formula; theory; result
P-1 In4Sn3O12(01-1) on R-3m B6P(10-11); r2SCAN+rVV10; "shortest interatomic distance across the interface 1.40 Å; interface dipole -0.797 eV"
P63/mmc Sr(0001) on P-3m1 Nd2O3(0001); r2SCAN+rVV10; "shortest interatomic distance across the interface 2.46 Å; interface dipole 0.27 eV"
Fd-3m Si(111) covered by P6_3/mmc MoSe2(0001); r2SCAN+rVV10; shortest interatomic distance across the interface 2.59 Å
Pm-3m TbHg(100) on F-43m AlAs(110); r2SCAN+rVV10; "shortest interatomic distance across the interface 2.73 Å; interface dipole -1.06 eV"